Simulation summary

Crystal	Symmetry	System	Method	Result	measured
orthorhombic LuPd2Si	Pnma	-	GGA-PBE	ρ_calc 10.02 g/cc; decomposition energy (negative if stable) -54 meV atom⁻¹; cohesive energy (E_coh) 5.00 eV/atom; DOS at EF 0.34 per eV per atom	-
orthorhombic Mg2Al2Te2S3	Imm2	-	HSE	calculated E_gap 2.81 eV	-
triclinic FePSe3	P-1	-	r2SCAN+rVV10	ρ_calc 4.84 g/cc; decomposition energy (negative if stable) 2 meV atom⁻¹; cohesive energy (E_coh) 3.57 eV/atom	-
Me2Ge(OMe)2 at 450 °C	-	-	PBE-D3	reaction energy ΔE on oxide -0.20 eV; log₁₀ of the oxide selectivity S_oxide 0.99; log₁₀(exposure to coat the hole/(Pa·s)) 4.91; log10 of the fractional coverage θ on the less reactive surface -0.57	-
monoclinic NiPd8As	C2/m	-	GGA-PBE	ρ_calc 10.95 g/cc; decomposition energy (negative if stable) 44 meV atom⁻¹; cohesive energy (E_coh) 3.86 eV/atom; DOS at EF 1.33 per eV per atom	-
wurtzite copper(I) iodide	-	-	GGA-PBEsol	elastic modulus C13 32.61 GPa; elastic modulus C33 86.25 GPa; elastic modulus C44 13.69 GPa; νH 0.348; longitudinal wave velocity of the polycrystalline aggregate 3.428 km s⁻¹; isotropic aggregate VS 1.655 km s⁻¹	CuI (zincblende, F-43m): longitudinal speed of sound = 2.797 km/s (single crystal, 300 K, Hill average of single-crystal constants, ultrasonic pulse)
tetragonal ordered Sc0.5In0.5N	P4/mmm	-	PET-OMAD-S (machine-learned potential)	isotropic aggregate VS 4.220 km s⁻¹; Debye temperature ΘD from the average sound velocity 609.7 K	-
MnFeF5	C2/c	-	r2SCAN+U	ρ_calc 3.70 g/cc; decomposition energy (negative if stable) 30 meV atom⁻¹	-
hexagonal CdWCl6	P-6m2	-	HSE	calculated E_gap 1.79 eV	-
cubic Sc3InB	Pm-3m	constrained to the Sc3InN lattice	DFT-LDA	calculated E_gap 0.00 eV	-
LuCu2Si2	I4/mmm	-	GGA-PBE	ρ_calc 7.74 g/cc; decomposition energy (negative if stable) -72 meV atom⁻¹; cohesive energy (E_coh) 4.60 eV/atom; DOS at EF 0.21 per eV per atom	-
monoclinic Fe3AlO4(OH)4	Pm	-	r2SCAN+U	magnetic moment per atom 0.00 μB/atom	-